DFT results

* BaAgAlH6 (space group F-43m, no. 216), (110) face, thickness t = 5.4 Å: PBEsol slab thickness between the outermost nuclei 5.064 Å, closest atom–atom distance 1.657 Å